First-principles data

Ca4Pd3AuAl4Ge4 [R3m] | r2SCAN (remark: doubtful) | alloy formation enthalpy from the R3m parent compounds CaPdAlGe and CaAuAlGe -7.253 meV/atom